Calculated properties

Ga$_{2}$Al$_{2}$GeO$_{8}$ [C2/m, monoclinic]; r2SCAN; average self-force constant of Ga: 402 N/m; average self-force constant of Al: 309 N/m; average self-force constant of Ge: 438 N/m; average self-force constant of O: 293 N/m